Calculated properties

Sr₂Ca₆P (space group Fm3̄m) by r2SCAN -> Re(ε) at 633 nm -3.6, absorptive part ε2 of the complex permittivity for 633 nm light 6.2
Ba₃LaIrO₆ (space group R3̄c) by r2SCAN -> electric field gradient (EFG) Vzz at barium nuclei -12.0 ×10²¹ V/m², quadrupole asymmetry parameter for barium 0.99, unsigned quadrupole coupling constant (QCC) of Ba 68.2 MHz, highest zero-field quadrupole resonance frequency of the Ba nuclei 39.3 MHz, electric field gradient (EFG) Vzz at lanthanum nuclei -39.2 ×10²¹ V/m², quadrupole asymmetry parameter for lanthanum 0.00
Sr₃Ag₄Sb₄ (space group Immm) by r2SCAN+rVV10 -> CIELAB lightness L* 72, CIELAB a* (+ red, − green) -3, yellowness (b*) -3, CIELAB chroma C* 4
Ca₃Ni₇B₂ (space group R3̄m) by r2SCAN -> hyperbolic bandwidth 0.00 eV, interband ε2 averaged over 800–2500 nm 49
Sr₂AlO₄ (space group I4/mmm) by r2SCAN -> closest Al–O contact distance 1.90 Å, closest Sr–O contact distance 2.52 Å
YCu₂Ge₂ (space group P4/nmm) by r2SCAN -> bare plasma frequency ωpl 4.90 eV, root-mean-square Fermi velocity 6.71 ×10⁵ m/s, electrical resistivity times electron MFP 14.7 ×10⁻¹⁶ Ω m², minimum plasma energy ħω_p 4.45 eV, ħω_p (max) 5.11 eV, best-axis ρλ 13.8 ×10⁻¹⁶ Ω m²
YScSe₃ (space group C2/m), N-for-Se substitution, Wyckoff position 8j (0.24, 0.16, 0.25) by HSE06 -> charge-state transition level (0/-) referenced to the VBM 0.01 eV, charge-state transition level (0/-) under the CBM 1.43 eV
Bi₂(SeO₃)₂(SeO₄) (space group C2/c) by G0W0 from r2SCAN -> calculated lowest direct QP bandgap (G0W0, before subtracting the exciton binding energy) 5.82 eV
BaSrLa2 (space group P4mm) by r2SCAN -> unscreened intraband plasma energy 1.77 eV, minimum unscreened ħω_p over polarizations 1.36 eV, first (lowest) plasmon energy 8.20 eV, plasmonic figure of merit −ε′/ε″ at 633 nm 0.72, solar absorptance of an opaque sample 36 %, visible light transmission (VLT) through a 10 nm film 35 %
a-In₀.₄₁Sn₀.₃₂Zn₀.₂₇O₁.₅₂ by r2SCAN+rVV10 (remark: a learned potential made the glass) -> optical relative permittivity ε_opt 4.39, static relative permittivity 15.6
2H-lead iodide, evaluated at temperature T = 300 K by r2SCAN+rVV10 -> frequency below which phonons contribute 50% of κL 22 cm-1, frequency below which phonons contribute 90% of κL 80 cm-1
Tm₂Ge₂O₇ (thulium pyrogermanate) (space group P4₁2₁2), evaluated at temperature T = 600 K by r2SCAN -> ω at 50% κph accumulation (100 nm grains) 57 cm-1, ω at 90% κph accumulation (100 nm grains) 123 cm-1
La₂Pd₂Au (space group P4/mbm) by r2SCAN -> abs. cross section per particle volume (small sphere in water, 400–700 nm) 22 μm²/μm³, abs. cross section per particle volume (small sphere in water, 700–1350 nm) 6.6 μm²/μm³
Ti2Ga (space group I4/mmm), neutral Ga vacancy, 27-atom cell by r2SCAN -> mean density of states in a window of roughly ±0.4 eV centred on EF 0.640 states/eV per atom
alpha-antimony tetroxide, mobile electrons by r2SCAN with spin–orbit coupling -> Seebeck coefficient S at T = 600 K and doping concentration 1e+18 cm⁻³ -610 μV/K, Seebeck coefficient S at T = 600 K and doping concentration 1e+19 cm⁻³ -412 μV/K, Seebeck coefficient S at T = 600 K and doping concentration 1e+20 cm⁻³ -219 μV/K, Seebeck coefficient S at T = 600 K and doping concentration 1e+21 cm⁻³ -64 μV/K
MnGeO₃ (manganese metagermanate) (space group Pmma) by r2SCAN+U -> electric field gradient (EFG) Vzz at manganese nuclei -6.81 ×10²¹ V/m², quadrupole asymmetry parameter for manganese 0.99, unsigned quadrupole coupling constant (QCC) of Mn 54.3 MHz, highest zero-field quadrupole resonance frequency of the Mn nuclei 14.4 MHz, electric field gradient (EFG) Vzz at germanium nuclei -3.86 ×10²¹ V/m², quadrupole asymmetry parameter for germanium 0.54